Computed values

r2SCAN predicts that Ba2RhCuGa6 (R-3m) has an elastic shear modulus of 33.0 GPa, a Young's modulus E of 85.2 GPa, a Poisson coefficient of 0.29, a volumetric mass density of 6.49 g/cm³, a K of 67.4 GPa and an A_U of 1.1.